Calculated properties

Crystal  Symmetry  Functional  Conduction-band effective mass [m_e]
NH<sub>4</sub>TcO<sub>4</sub>  I4<sub>1</sub>/a, No. 88  r²SCAN+rVV10  3.20
KSc<sub>3</sub>Cr<sub>2</sub>O<sub>8</sub>(OH)<sub>6</sub>  R-3m, No. 166  DFT (r2SCAN)  12.00